| compound | symmetry | method | volume of the unit cell [Å³] | number of formula units Z | volume per atom [Å³] |
|---|---|---|---|---|---|
| Al$_{4}$N$_{3}$Sb | Cm, no. 8 | LDA | 229.4 | 2 | 14.34 |